r²SCAN+rVV10 run on C12H10Cl2CsN2O4 in P-1, no. 2 finished: energy above hull = 339 meV/atom, cohesive energy = 4.87 eV/atom, density = 2.03 g/cm³
r²SCAN+rVV10 run on BaAg2TiSe3S in P1 finished: energy above hull = 47 meV/atom, cohesive energy = 4.24 eV/atom, density = 5.35 g/cm³
DFT (r2SCAN) run on RhAgCsF6 in P312, no. 149 finished: energy above hull = 33 meV/atom, cohesive energy = 3.56 eV/atom, density = 4.07 g/cm³
r²SCAN+rVV10 run on ZnRb2Cs2P2 in R-3m, no. 166 finished: energy above hull = 2 meV/atom, cohesive energy = 2.22 eV/atom, density = 3.36 g/cm³
r²SCAN+rVV10 run on C7H6N6O2 in P-1, no. 2 finished: energy above hull = 404 meV/atom, cohesive energy = 4.87 eV/atom, density = 1.65 g/cm³
r²SCAN+rVV10 run on Nd2LaK3Te6 in C2/m, no. 12 (remark: 4f levels left out) finished: energy above hull = 0.0 meV/atom, density = 4.85 g/cm³, formation energy with spin-orbit coupling = -1.685 eV/atom
r²SCAN+U+rVV10 run on CrIn3Tl3Cl8 in C2/m, no. 12 finished: energy above hull = 93 meV/atom, density = 4.39 g/cm³, formation energy with spin-orbit coupling = -1.000 eV/atom
r²SCAN+U run on Suzuki-type VLi6Cl8 finished: energy above hull = 0.0 meV/atom, density = 2.31 g/cm³ [experiment: density 2.28 g/cm³ (powder)]
DFT (r2SCAN) run on hexagonal GaNaCs2F6 finished: energy above hull = 0.0 meV/atom, cohesive energy = 4.13 eV/atom, density = 4.65 g/cm³
r²SCAN+rVV10 run on PaCa3Na2Se6 in C2/m, no. 12 finished: energy above hull = 7 meV/atom, cohesive energy = 4.62 eV/atom, density = 4.68 g/cm³, formation energy with spin-orbit coupling = -1.949 eV/atom
DFT (r2SCAN) run on SnY2F8 in C2/m, no. 12 finished: energy above hull = 60 meV/atom, cohesive energy = 5.54 eV/atom, density = 5.20 g/cm³, formation energy with spin-orbit coupling = -3.855 eV/atom
r²SCAN+rVV10 run on Rb3Sc2TiTe6 in C2/m finished: energy above hull = 18 meV/atom, cohesive energy = 3.89 eV/atom, density = 4.86 g/cm³